Calculated properties

According to r2SCAN+rVV10 and r2SCAN, K2ZnTe2 [#72] has an electron–LO-phonon coupling constant αe of 2.48, an electron-polaron binding energy Eb of 51 meV, a hole Fröhlich coupling constant of 2.73 and an Eb (hole polaron) of 57 meV.
At the DFT (r2SCAN) level, Zn4OS3 [#215] shows an electron–LO-phonon coupling constant αe of 0.604, an electron-polaron binding energy Eb of 29 meV, a m*_pol (electron) of 0.22 m0, a hole Fröhlich coupling constant of 1.27, an Eb (hole polaron) of 62 meV and a hole polaron effective mass of 1.2 m0.
According to DFT (r2SCAN), BaZn2Ti2O7 [#44] has an electron–LO-phonon coupling constant αe of 6.09 and an average LO phonon energy of 71 meV.
According to r2SCAN+rVV10 and r2SCAN, N2O3 [P212121] has an electron–LO-phonon coupling constant αe of 10.3, a hole Fröhlich coupling constant of 7.94 and an average LO phonon energy of 28 meV.
According to DFT (r2SCAN), CaMg(PO4)F [#15] has an electron–LO-phonon coupling constant αe of 3.67, an electron-polaron binding energy Eb of 200 meV, a m*_pol (electron) of 1.2 m0 and an average LO phonon energy of 51 meV.
At the DFT (r2SCAN) level, Ca2Te2O7 [#8] shows an electron–LO-phonon coupling constant αe of 4.21, an electron-polaron binding energy Eb of 222 meV, a m*_pol (electron) of 3.8 m0, a hole Fröhlich coupling constant of 6.61 and an average LO phonon energy of 50 meV.
At the r2SCAN+rVV10 and r2SCAN level, AgCd2AlTe4 [I-42m] shows an electron–LO-phonon coupling constant αe of 0.300, an electron-polaron binding energy Eb of 6.4 meV, a m*_pol (electron) of 0.12 m0, a hole Fröhlich coupling constant of 0.655, an Eb (hole polaron) of 14 meV and an average LO phonon energy of 21 meV.
According to DFT (r2SCAN), pyrochlore Nd2Pt2O7 has an electron–LO-phonon coupling constant αe of 1.64, an electron-polaron binding energy Eb of 67 meV, a m*_pol (electron) of 1.4 m0, a hole Fröhlich coupling constant of 2.06, an Eb (hole polaron) of 85 meV and a hole polaron effective mass of 2.4 m0.
According to DFT (r2SCAN), AgBS2 [#122] has an electron–LO-phonon coupling constant αe of 0.412, an electron-polaron binding energy Eb of 18 meV, a m*_pol (electron) of 0.40 m0 and an average LO phonon energy of 43 meV.
At the r2SCAN+rVV10 and r2SCAN level, InGa2Sb3 [Cc] shows an electron–LO-phonon coupling constant αe of 0.018, an electron-polaron binding energy Eb of 0.47 meV, a m*_pol (electron) of 0.021 m0, a hole Fröhlich coupling constant of 0.065, an Eb (hole polaron) of 1.7 meV and a hole polaron effective mass of 0.26 m0.
According to r2SCAN+rVV10 and r2SCAN, Sr2NI [#166] has an electron–LO-phonon coupling constant αe of 1.76, an electron-polaron binding energy Eb of 69 meV, a m*_pol (electron) of 0.72 m0, a hole Fröhlich coupling constant of 6.60 and an average LO phonon energy of 38 meV.
According to r2SCAN+rVV10 and r2SCAN, Y3AlSe6 [#36] has an electron–LO-phonon coupling constant αe of 1.40, an electron-polaron binding energy Eb of 42 meV, a m*_pol (electron) of 0.87 m0 and an average LO phonon energy of 29 meV.
At the DFT (r2SCAN) level, Hf3O3N2 [#63] shows an electron–LO-phonon coupling constant αe of 2.50, an electron-polaron binding energy Eb of 210 meV, a m*_pol (electron) of 2.4 m0, a hole Fröhlich coupling constant of 2.01 and an Eb (hole polaron) of 172 meV.
According to DFT (r2SCAN), Ba3Hf2ZrO9 [P-3m1] has an electron–LO-phonon coupling constant αe of 2.24, an electron-polaron binding energy Eb of 158 meV, a m*_pol (electron) of 0.90 m0, a hole Fröhlich coupling constant of 3.98, an Eb (hole polaron) of 288 meV and a hole polaron effective mass of 5.2 m0.